Simulation summary

Calculations on Cl₈CuMn₂Rb in No. 147 with r2SCAN+U+rVV10 yield an average Bader charge of Rb of 0.88 e, an average Bader charge of Cu of 1.10 e, an average Bader charge of Mn of 1.44 e and an average Bader charge of Cl of -0.61 e. Calculations on Mg₃Rb₂S₄ in No. 72 with r2SCAN+rVV10 yield an average Bader charge of Rb of 0.83 e, an average Bader charge of Mg of 1.66 e and an average Bader charge of S of -1.66 e. Calculations on Ba₂Si₃ in No. 63 with DFT-r2SCAN yield an average Bader charge of Ba of 1.10 e and an average Bader charge of Si of -0.73 e. With DFT-r2SCAN, we obtain for CuAu6In3 in R-3 an average Bader charge of Cu of 0.30 e, an average Bader charge of Au of -0.46 e and an average Bader charge of In of 0.82 e. Calculations on CaInIr in No. 62 with DFT-r2SCAN yield an average Bader charge of Ca of 1.37 e, an average Bader charge of Ir of -1.67 e and an average Bader charge of In of 0.30 e. Calculations on Cl₆CuHgRb₂ in No. 139 with r2SCAN+U+rVV10 yield an average Bader charge of Rb of 0.89 e, an average Bader charge of Cu of 0.99 e, an average Bader charge of Hg of 0.92 e and an average Bader charge of Cl of -0.62 e. With DFT-r2SCAN, we obtain for Ga₂PdSr₂Zn in No. 72 an average Bader charge of Sr of 1.29 e, an average Bader charge of Pd of -0.86 e, an average Bader charge of Zn of -0.31 e and an average Bader charge of Ga of -0.71 e. Calculations on Rb2LiSrBr5 in Cmc21 with r2SCAN+rVV10 yield an average Bader charge of Rb of 0.84 e, an average Bader charge of Li of 0.90 e, an average Bader charge of Sr of 1.58 e and an average Bader charge of Br of -0.83 e. With DFT-r2SCAN, we obtain for K5CdF8 in I-4 an average Bader charge of K of 0.88 e, an average Bader charge of Cd of 1.50 e and an average Bader charge of F of -0.74 e. Calculations on Zn3V2O8 in Cmce with DFT-r2SCAN yield an average Bader charge of Zn of 1.43 e, an average Bader charge of V of 2.27 e and an average Bader charge of O of -1.10 e. With DFT-r2SCAN, we obtain for Bi₂Pt₃Se₂ in No. 199 an average Bader charge of Pt of -0.41 e, an average Bader charge of Bi of 0.83 e and an average Bader charge of Se of -0.22 e. With DFT-r2SCAN, we obtain for Al₂Ni₉Ti in No. 123 an average Bader charge of Ti of 1.45 e, an average Bader charge of Ni of -0.61 e and an average Bader charge of Al of 2.03 e. Calculations on NbWS4 in Pm with r2SCAN+rVV10 yield an average Bader charge of Nb of 1.72 e, an average Bader charge of W of 1.46 e and an average Bader charge of S of -0.80 e. Calculations on InMgSc₃ in No. 63 with DFT-r2SCAN yield an average Bader charge of Sc of 0.96 e, an average Bader charge of Mg of 0.35 e and an average Bader charge of In of -2.77 e. Calculations on As₄BaFe₈ in No. 87 with DFT-r2SCAN yield an average Bader charge of Ba of 1.31 e, an average Bader charge of Fe of 0.33 e and an average Bader charge of As of -0.99 e. With r2SCAN+rVV10, we obtain for Ca5Ge2Sb2 in Cmce an average Bader charge of Ca of 1.38 e, an average Bader charge of Ge of -1.49 e and an average Bader charge of Sb of -1.96 e. Calculations on RhSe₄V₂ in No. 12 with DFT-r2SCAN yield an average Bader charge of Rh of 0.32 e, an average Bader charge of V of 1.31 e and an average Bader charge of Se of -0.73 e. With DFT-r2SCAN, we obtain for MgAuAl in Pnma an average Bader charge of Mg of 1.60 e, an average Bader charge of Au of -3.16 e and an average Bader charge of Al of 1.56 e. Calculations on AuPtZn₄ in No. 12 with DFT-r2SCAN yield an average Bader charge of Pt of -0.94 e, an average Bader charge of Au of -0.76 e and an average Bader charge of Zn of 0.43 e. Calculations on Sr2Cu3AgP4 in P-4m2 with DFT-r2SCAN yield an average Bader charge of Sr of 1.42 e, an average Bader charge of Cu of 0.17 e, an average Bader charge of Ag of 0.00 e and an average Bader charge of P of -0.84 e. Calculations on Cl₆CsGaHf in No. 163 with r2SCAN+rVV10 yield an average Bader charge of Cs of 0.90 e, an average Bader charge of Ga of 0.78 e, an average Bader charge of Hf of 2.50 e and an average Bader charge of Cl of -0.70 e. With r2SCAN+rVV10, we obtain for AgI₆K₂Rb₃ in No. 12 an average Bader charge of Rb of 0.81 e, an average Bader charge of K of 0.82 e, an average Bader charge of Ag of 0.46 e and an average Bader charge of I of -0.76 e. Calculations on HfO₄Sr₂ in No. 55 with DFT-r2SCAN yield an average Bader charge of Sr of 1.57 e, an average Bader charge of Hf of 2.67 e and an average Bader charge of O of -1.45 e. Calculations on (NH₄)₂VOF₄·H₂O in No. 14 with r2SCAN+U+rVV10 yield an average Bader charge of N of -1.18 e, an average Bader charge of H of 0.54 e, an average Bader charge of V of 2.22 e, an average Bader charge of O of -1.08 e and an average Bader charge of F of -0.77 e. Calculations on As₂BiTe₃Y₆ in No. 12 with r2SCAN+rVV10 yield an average Bader charge of Y of 1.71 e, an average Bader charge of Bi of -1.73 e, an average Bader charge of As of -2.07 e and an average Bader charge of Te of -1.46 e. Calculations on Cu₂ScTe₃ in No. 12 with r2SCAN+rVV10 yield an average Bader charge of Cu of 0.14 e, an average Bader charge of Sc of 1.63 e and an average Bader charge of Te of -0.63 e. Calculations on LiCrP2O7 in P21 with r2SCAN+U yield an average Bader charge of Li of 0.92 e, an average Bader charge of Cr of 2.01 e, an average Bader charge of P of 3.89 e and an average Bader charge of O of -1.53 e. Calculations on CoScZr₂ in No. 62 with DFT-r2SCAN yield an average Bader charge of Sc of 1.34 e, an average Bader charge of Zr of 0.45 e and an average Bader charge of Co of -2.24 e. With r2SCAN+U, we obtain for NaUF₅·H₂O in No. 14 an average Bader charge of Na of 0.91 e, an average Bader charge of U of 2.93 e, an average Bader charge of O of -1.24 e, an average Bader charge of H of 0.62 e and an average Bader charge of F of -0.77 e. With DFT-r2SCAN, we obtain for Chevrel-phase Mo₆S₈Y an average Bader charge of Y of 2.07 e, an average Bader charge of Mo of 0.98 e and an average Bader charge of S of -1.00 e. Calculations on CoSc₂Zn in No. 63 with DFT-r2SCAN yield an average Bader charge of Sc of 1.44 e, an average Bader charge of Co of -1.54 e and an average Bader charge of Zn of -1.34 e. With DFT-r2SCAN, we obtain for Tl₂Mg(SO₄)₂·6H₂O in No. 14 an average Bader charge of Tl of 0.86 e, an average Bader charge of Mg of 1.78 e, an average Bader charge of H of 0.64 e, an average Bader charge of S of 4.06 e and an average Bader charge of O of -1.38 e.